hexagonal ZrBe2 in P6/mmm was studied in r²SCAN+rVV10, where its net moment per formula unit equals 0.00 μB. orthorhombic MnCoB2 in Pmn21 was studied in GGA-PBE (remark: other calculations of this phase find no net moment), where its net moment per formula unit equals 1.95 μB. Within r²SCAN, orthorhombic LaLuWB6 in Pbam is found to have a net moment per formula unit of 0.00 μB. rhombohedral EuCl9 in R-3 was studied in r²SCAN+rVV10 (remark: the magnetic order is undecided), where its net moment per formula unit equals 6.0 μB. MnFeNi6 in P4/mmm was studied in DFT-LDA, where its net moment per formula unit equals 9.45 μB. Within r²SCAN+SOC, CrIr3 in Pm-3m is found to have a net moment per formula unit of 1.43 μB. Within r²SCAN, orthorhombic BaAg2GeSe4 in I222 is found to have a net moment per formula unit of 0.00 μB. rhombohedral SrMg(CO3)2 in R32 was studied in r²SCAN, where its net moment per formula unit equals 0.00 μB.